Calculated properties

At the HSE06 level, MgZn4Se5 [I-4] shows a calculated direct band gap of 2.65 eV. According to HSE06, Ag5Fe2F12 [C2/m] has a calculated direct band gap of 1.99 eV. At the r²SCAN+rVV10 level, NaTl3Se2 [C2/m] shows a calculated direct band gap of 1.34 eV and a calculated SOC-corrected band gap of 0.86 eV. At the HSE06 level, MgHgSe2 [Cm] shows a calculated direct band gap of 1.58 eV, a calculated SOC-corrected band gap of 1.48 eV and a calculated smallest direct gap including spin–orbit coupling (SOC) of 1.50 eV. According to HSE06, HgCdS2 [P3m1] has a calculated direct band gap of 1.18 eV. At the HSE06 level, ZnO [Pnma] shows a calculated direct band gap of 2.58 eV and a calculated SOC-corrected band gap of 2.56 eV. In experiments on ZnO (hexagonal, P63mc), the band gap is 3.3 eV. In experiments on ZnO (phase not stated), the band gap is 3.35 eV (bulk literature value). At the HSE06 level, C12H12O4 [C2/m] shows a calculated direct band gap of 6.11 eV and a calculated SOC-corrected band gap of 6.03 eV. According to r²SCAN+U, PbFe3O(PO4)3 [P21/m] has a calculated direct band gap of 2.40 eV and a calculated SOC-corrected band gap of 2.27 eV. At the HSE06 level, CoGa2O4 [Fd-3m] shows a calculated direct band gap of 3.74 eV and a calculated SOC-corrected band gap of 3.57 eV. In experiments on it, the optical gap is 3.55 eV (spinel, single crystal, ellipsometry). At the HSE06 level, BiIn2S4 [P4/nnc] shows a calculated direct band gap of 2.95 eV. According to HSE06, RbAlAs2O7 [P-1] has a calculated direct band gap of 5.51 eV and a calculated SOC-corrected band gap of 5.44 eV. According to HSE06, K2MnSe2S [P-1] has a calculated direct band gap of 0.97 eV. At the HSE06 level, Sr6Sb3P [P21/c] shows a calculated direct band gap of 1.41 eV, a calculated SOC-corrected band gap of 1.34 eV and a calculated smallest direct gap including spin–orbit coupling (SOC) of 1.34 eV. At the r²SCAN+rVV10 level, C6H16ClN [P31c] shows a calculated direct band gap of 6.39 eV. According to HSE06, Rb5ErMo4O16 [P2/c] (remark: 4f levels left out) has a calculated direct band gap of 5.62 eV. According to HSE06, otavite (CdCO3) [R-3c] has a calculated direct band gap of 5.62 eV. According to HSE06, Ra2CdO2Cl2 [C2/m] has a calculated direct band gap of 4.82 eV, a calculated SOC-corrected band gap of 4.38 eV and a calculated smallest direct gap including spin–orbit coupling (SOC) of 4.67 eV. At the HSE06 level, CaScIO6 [P-31c] shows a calculated direct band gap of 4.86 eV, a calculated SOC-corrected band gap of 4.77 eV and a calculated smallest direct gap including spin–orbit coupling (SOC) of 4.86 eV. At the HSE06 level, Sr2RhO5 [P2_1/c] shows a calculated direct band gap of 1.61 eV. At the HSE06 level, kesterite Ag2CdSnSe4 shows a calculated direct band gap of 0.88 eV and a calculated SOC-corrected band gap of 0.81 eV. At the r²SCANh level, NaMgF3 [Pnma] shows a calculated direct band gap of 9.17 eV. According to r2SCAN, NdCuMgSe3 [P2_1/m] (remark: 4f levels left out) has a calculated direct band gap of 0.87 eV. At the HSE06 level, C4H17N8O4PS2 [P-1] shows a calculated direct band gap of 4.24 eV and a calculated SOC-corrected band gap of 4.18 eV. At the HSE06 level, Cs5AlH8 [I-4] shows a calculated direct band gap of 3.53 eV and a calculated SOC-corrected band gap of 3.47 eV. According to HSE06, FrKNaSb [P-3m1] has a calculated direct band gap of 0.82 eV, a calculated SOC-corrected band gap of 0.63 eV and a calculated smallest direct gap including spin–orbit coupling (SOC) of 0.63 eV. At the r²SCAN+rVV10 level, PbGa2Cl2F6 [P-3m1] shows a calculated direct band gap of 5.20 eV and a calculated SOC-corrected band gap of 4.82 eV. According to HSE06, Rb2Np2TiS6 [C2/m] has a calculated direct band gap of 0.74 eV. According to HSE06, AcTcO4F2 [P1] has a calculated direct band gap of 4.90 eV. According to r2SCAN, Ba2Zn2O2TeSe [P3m1] has a calculated direct band gap of 1.48 eV and a calculated SOC-corrected band gap of 1.22 eV. According to HSE06, KAgHfF6 [P312] has a calculated direct band gap of 5.38 eV, a calculated SOC-corrected band gap of 5.25 eV and a calculated smallest direct gap including spin–orbit coupling (SOC) of 5.28 eV. At the HSE06 level, CaSnGe2O6 [C2/c] shows a calculated direct band gap of 2.72 eV, a calculated SOC-corrected band gap of 2.57 eV and a calculated smallest direct gap including spin–orbit coupling (SOC) of 2.72 eV. According to HSE06, Ca8Zn4Ge5Si3O28 [P1] has a calculated direct band gap of 5.39 eV and a calculated SOC-corrected band gap of 5.32 eV.